Formula	Symmetry	Method	Result
As₆S₂Te₇	C2/m, no. 12	rev-vdW-DF2	volume of the conventional unit cell 801.4 Å³; number of atoms in the cell 30
N₃TaZr₂	C2/m, no. 12	r2SCAN+rVV10	volume of the conventional unit cell 137.4 Å³; number of atoms in the cell 12
FePt5	Cmmm	r2SCAN	volume of the conventional unit cell (Z = 2) 178.8 Å³
CuFe₂Li₆O₁₀	P1̄, no. 2	r2SCAN+U	volume of the conventional unit cell 166.6 Å³; number of atoms in the cell 19
Nb2VRe	P2/m	PET-OMat-S (machine-learned potential)	volume of the conventional unit cell (Z = 1) 64.64 Å³; volume per atom 16.16 Å³
manganomanganic oxide	I4₁/amd, no. 141	r2SCAN0	volume of the conventional unit cell 310.2 Å³; number of formula units Z 4
Co₄NbZr	F4̄3m, no. 216	PBEsol	volume of the conventional unit cell 304.1 Å³; number of atoms in the cell 24; volume per atom 12.67 Å³
CoMn₃P₃	C2/m, no. 12	r2SCAN+rVV10	volume of the conventional unit cell 364.3 Å³; number of atoms in the cell 28
hexagonal delafossite CuO₂Y	-	PBE	volume of the conventional unit cell (Z = 2) 125.0 Å³; volume per atom 15.62 Å³
Au₃Tm	Pmmn, no. 59	HSE06	volume of the conventional unit cell 154.2 Å³; number of formula units Z 2
CaF₆Th	P6̄m2, no. 187	PBE0	volume of the conventional unit cell 104.4 Å³; number of atoms in the cell 8
NiAs-type scandium monotelluride	-	PET-OMat-S (machine-learned potential)	volume of the conventional unit cell (Z = 2) 103.9 Å³; volume per atom 25.98 Å³
AgBaSb	P6̄m2, no. 187	MS-PBEl	volume of the conventional unit cell (3 atoms) 96.52 Å³
CaLa2As2	P4/mbm	r2SCAN+rVV10	volume of the conventional unit cell (10 atoms) 275.8 Å³
Au₅Cu	Imm2, no. 44	r2SCAN	volume of the conventional unit cell 205.0 Å³; number of formula units Z 2
YOCl	R-3m	PET-OMAD-S+D3(BJ) (machine-learned potential)	volume of the conventional unit cell (hexagonal axes) 327.4 Å³; number of atoms in the cell 18; volume per atom 18.19 Å³
GaNTi₂	P6₃/mmc, no. 194	r2SCAN	volume of the conventional unit cell 103.1 Å³; number of atoms in the cell 8
LaCo4Mn3O12	Im-3	PBE	volume of the conventional unit cell (40 atoms) 384.0 Å³; volume per atom 9.600 Å³
CsO₆Pb₃	Cmcm, no. 63	r2SCAN	volume of the conventional unit cell (Z = 4) 886.4 Å³
Sn2Zn2S2TeSe	Pm	rVV10	volume of the conventional unit cell 215.8 Å³; number of atoms in the cell 8
Ba2SeF2	P-3m1	r2SCANh	volume of the conventional unit cell (5 atoms) 131.3 Å³
AlGa₃In₂N₆	P3m1, no. 156	r2SCAN	volume of the conventional unit cell (12 atoms) 150.8 Å³; volume per atom 12.56 Å³
MgMnNi₂O₄	P2, no. 3	r2SCAN+U	volume of the conventional unit cell 153.8 Å³; number of atoms in the cell 16
tetragonal silicon(IV) sulfide	-	r2SCAN+rVV10	volume of the conventional unit cell 260.3 Å³; number of atoms in the cell 12